Calculations on Co$_2$NiPd$_3$Ti$_6$ (space group Cmmm) with mBEEF (remark: doubtful: it includes the strain energy of another functional's geometry) yield a ΔE$_{mix}$ vs. P4/mmm Ti$_2$CoPd and P4/mmm Ti$_2$NiPd of 1.529 meV atom⁻¹.